First-principles data

[RPBE] Y3Ge5Br (Pmmn, #59), (0 0 1) surface (remark: relaxed again to a c axis 12% longer than its try's): E_ads of H2O (RPBE) = -0.07 eV